Compound	Space group	Case	Functional	Remark	Result
MnGa$_3$O$_6$ (manganese gallium oxide)	P-1, no. 2	(0 0 1) face, slab: large	the study of adsorption in HSE06+D4 (starting from r2SCAN's structures)	-	energy of adsorption of OH from the D4-corrected HSE06 hybrid functional 1.32 eV
Rb$_3$TaS$_6$ (rubidium tantalum sulfide)	P2$_1$, no. 4	-	HSE06	-	theoretical bandgap energy 0.00 eV
Mo3Te4	R-3	(01-12) surface, ending in Te over half a plane of Te and Mo	r²SCAN	-	Te surface-atom displacement along the outward normal, referenced to the slab center -0.02 angstrom
2H-WS$_2$	P6$_3$/mmc, no. 194	Nb$_{\mathrm{W}}$-V$_{\mathrm{S}}$ complex	r²SCAN	-	binding energy for (Nb$_{\mathrm{W}}$-V$_{\mathrm{S}}$)′ from Nb$_{\mathrm{W}}$′ + V$_{\mathrm{S}}^{×}$ (energy cost of separating the pair) 0.07 eV
GaAl$_4$As$_4$Sb	Imm2, no. 44	-0.75% equibiaxial strain in (001)	r²SCAN	-	strain energy E$_s$ 0.998 meV/atom; ⟨σ$_∥$⟩ (tension positive) -0.876 GPa
Ti$_3$NiIr$_2$ZnAl$_2$	Amm2, no. 38	-	r²SCAN	-	reflectance at 450 nm 54 %; reflectance at 550 nm 55 %; reflectance at 633 nm 56 %; reflectance at 650 nm 57 %
intermetallic Ba$_2$AgIn$_3$Sn$_4$	P-4m2, no. 115	-	r²SCAN	-	DOS at the Fermi level (SOC included) 0.31 per eV per atom
BaRh3B2	P6/mmm	-	r²SCAN	-	lowest ω$_{opt}$(Γ) (< 0 if imaginary) 83.74 cm⁻¹
GaO	Immm	-	r²SCAN	-	ε(0) 15.2
ZnRh$_2$O$_4$(110)/CsGeI$_3$(11-20)	-	-	r2SCAN+rVV10	-	W$_{sep}$ 1.92 J/m²; minimum atom–atom distance between film and substrate 1.79 angstrom; interfacial dipole energy 0.178 eV
ZrSnPtS6	P3m1	+2.25% shear strain between [1-100] and [0001]	rVV10	without LO-TO splitting	highest Γ-point phonon frequency 339 cm⁻¹
In$_2$SnSiP$_4$	Fmm2, no. 42	-	r²SCAN	-	shortest Si–P distance 2.23 angstrom; shortest In–P distance 2.55 angstrom; shortest Sn–P distance 2.70 angstrom